DFT results

[DFT-r2SCAN] Pb2ScSbO6 (lead scandium antimonate) [No. 15]: electron effective mass m* = 0.38 m₀
[r2SCAN+rVV10] SbBO3 [No. 9]: electron effective mass m* = 1.30 m₀
[r2SCAN+U] Sr3LaCr2Mo2O12 [No. 6]: electron effective mass m* = 0.86 m₀
[r2SCAN+U] FrZnCrF6 [Imma]: electron effective mass m* = 2.70 m₀
[DFT-r2SCAN] AgAlTe2 (silver aluminum telluride) [No. 166]: electron effective mass m* = 0.31 m₀
[DFT-r2SCAN] Sr2BiCuO6 [C2/m]: electron effective mass m* = 4.30 m₀
[DFT-r2SCAN] Mg2RuH6 [Fm-3m], +2% uniaxial strain along [111]: electron effective mass m* = 0.71 m₀
[DFT-r2SCAN] Nd3UO6Cl3 [No. 176]: electron effective mass m* = 5.80 m₀
[r2SCAN+rVV10] GaPoCl [No. 58]: electron effective mass m* = 0.23 m₀
[DFT-r2SCAN] BaZn(SeO3)2 [P21/c]: electron effective mass m* = 2.70 m₀
[r2SCAN+rVV10] TbHoCl3 [No. 12]: electron effective mass m* = 1.50 m₀
[r2SCAN+U] AcCoNbO6 [C2]: electron effective mass m* = 24.00 m₀